DFT results

triclinic Zn₂SnSiAs₃P [P1, #1] | DFT (r2SCAN) | cell parameter a 5.669 angstrom | lattice parameter b 5.683 angstrom | c-axis length 6.889 angstrom | ρ 4.892 g/cm³ | average nearest-neighbor distance 2.369 angstrom
tetragonal Cd₂SnSiP₄ [I4̄, #82] | hybrid DFT (HSE06) | cell parameter a 5.807 angstrom | c-axis length 11.04 angstrom | ρ 4.419 g/cm³ | average nearest-neighbor distance 2.367 angstrom
tetragonal Pt₂Si | revPBE | cell parameter a 3.986 angstrom | c-axis length 6.036 angstrom [measured: a = 3.93, c = 5.92 Å (ZrH2 type)]
Sc2VRh5B2 [P4/mbm], Nb substituting for V, 1 in 4 | DFT (r2SCAN) | cell parameter a 9.345 angstrom | c-axis length 3.067 angstrom | ⟨d⟩ from the doped site to its 8 NNs 2.664 angstrom | relative variation of the volume per atom 1.036 %